Simulation summary

Task: estimate the r2SCAN+U+rVV10 result for monoclinic Br8 Fe2 Sn1 in C2/m, no. 12.
Answer: average volume of iron atoms by Bader partitioning 12.5 Å3, average volume of tin atoms by Bader partitioning 23.1 Å3 and average volume of bromine atoms by Bader partitioning 38.9 Å3

Task: estimate the r2SCAN+rVV10 result for orthorhombic Br1 Cl3 Mg1 Tl2 in Immm, no. 71.
Answer: average volume of thallium atoms by Bader partitioning 32.8 Å3, average volume of magnesium atoms by Bader partitioning 5.4 Å3, average volume of bromine atoms by Bader partitioning 31.2 Å3 and average volume of chlorine atoms by Bader partitioning 32.1 Å3

Q: What does r2SCAN+rVV10 give for monoclinic CuC$_{4}$N$_{2}$H$_{4}$Cl$_{2}$ in C2/m, no. 12?
A: The average volume of copper atoms by Bader partitioning is 10.5 Å3, the average volume of carbon atoms by Bader partitioning is 9.2 Å3, the average volume of nitrogen atoms by Bader partitioning is 11.9 Å3, the average volume of hydrogen atoms by Bader partitioning is 4.8 Å3 and the average volume of chlorine atoms by Bader partitioning is 27.7 Å3.

Q: What does r2SCAN+rVV10 give for RbAc5Se8 in I-4?
A: The average volume of rubidium atoms by Bader partitioning is 23.8 Å3, the average volume of actinium atoms by Bader partitioning is 25.1 Å3 and the average volume of selenium atoms by Bader partitioning is 33.6 Å3.

Q: What does r2SCAN give for cubic Fe1 Ir1 Nb1 Zn1 in F$\bar{4}$3m, no. 216?
A: The average volume of niobium atoms by Bader partitioning is 12.9 Å3, the average volume of iron atoms by Bader partitioning is 12.4 Å3, the average volume of iridium atoms by Bader partitioning is 20.6 Å3 and the average volume of zinc atoms by Bader partitioning is 11.6 Å3.

Q: What does r2SCAN+U give for monoclinic Cu2 O6 Te1 Zn1 in C2/c, no. 15?
A: The average volume of copper atoms by Bader partitioning is 11.4 Å3, the average volume of zinc atoms by Bader partitioning is 11.7 Å3, the average volume of tellurium atoms by Bader partitioning is 8.8 Å3 and the average volume of oxygen atoms by Bader partitioning is 13.7 Å3.

Task: estimate the r2SCAN+U+rVV10 result for monoclinic Al2 Br8 Ti1 in C2/c, no. 15.
Answer: average volume of aluminum atoms by Bader partitioning 5.4 Å3, average volume of titanium atoms by Bader partitioning 12.9 Å3 and average volume of bromine atoms by Bader partitioning 38.9 Å3

Q: What does r2SCAN give for Dion–Jacobson CsNdTa$_{2}$O$_{7}$ in P4/mmm, no. 123?
A: The average volume of cesium atoms by Bader partitioning is 34.3 Å3, the average volume of neodymium atoms by Bader partitioning is 15.8 Å3, the average volume of tantalum atoms by Bader partitioning is 9.4 Å3 and the average volume of oxygen atoms by Bader partitioning is 14.7 Å3.

Q: What does r2SCAN give for orthorhombic Ag3 Ga1 In2 in Cmcm, no. 63?
A: The average volume of silver atoms by Bader partitioning is 20.4 Å3, the average volume of indium atoms by Bader partitioning is 21.5 Å3 and the average volume of gallium atoms by Bader partitioning is 18.3 Å3.

Q: What does r2SCAN give for Ba2ScTcO6 in C2/m?
A: The average volume of barium atoms by Bader partitioning is 22.7 Å3, the average volume of scandium atoms by Bader partitioning is 8.2 Å3, the average volume of technetium atoms by Bader partitioning is 9.4 Å3 and the average volume of oxygen atoms by Bader partitioning is 13.3 Å3.

Q: What does r2SCAN+rVV10 give for monoclinic Mn2 Te4 Zr1 in C2/m, no. 12?
A: The average volume of manganese atoms by Bader partitioning is 13.7 Å3, the average volume of zirconium atoms by Bader partitioning is 15.2 Å3 and the average volume of tellurium atoms by Bader partitioning is 36.6 Å3.

Task: estimate the r2SCAN result for monoclinic Ca2 Fe2 N1 P2 in C2/m, no. 12.
Answer: average volume of calcium atoms by Bader partitioning 13.0 Å3, average volume of iron atoms by Bader partitioning 11.6 Å3, average volume of phosphorus atoms by Bader partitioning 25.6 Å3 and average volume of nitrogen atoms by Bader partitioning 14.7 Å3

Task: estimate the r2SCAN+rVV10 result for trigonal Au3 K1 S2 in P$\bar{3}$m1, no. 164.
Answer: average volume of potassium atoms by Bader partitioning 22.8 Å3, average volume of gold atoms by Bader partitioning 27.1 Å3 and average volume of sulfur atoms by Bader partitioning 24.3 Å3

Task: estimate the r2SCAN result for tetragonal In2 Ir3 V1 in P4/mmm, no. 123.
Answer: average volume of vanadium atoms by Bader partitioning 8.7 Å3, average volume of iridium atoms by Bader partitioning 19.3 Å3 and average volume of indium atoms by Bader partitioning 14.1 Å3

Q: What does r2SCAN give for tetragonal Ag1 Pd3 Zr2 in P4mm, no. 99?
A: The average volume of zirconium atoms by Bader partitioning is 13.4 Å3, the average volume of palladium atoms by Bader partitioning is 19.8 Å3 and the average volume of silver atoms by Bader partitioning is 19.3 Å3.

Q: What does r2SCAN+rVV10 give for monoclinic C$_{10}$H$_{10}$B$_{2}$N$_{4}$ in P2$_{1}$/m, no. 11?
A: The average volume of carbon atoms by Bader partitioning is 12.8 Å3, the average volume of hydrogen atoms by Bader partitioning is 8.0 Å3, the average volume of boron atoms by Bader partitioning is 2.5 Å3 and the average volume of nitrogen atoms by Bader partitioning is 11.0 Å3.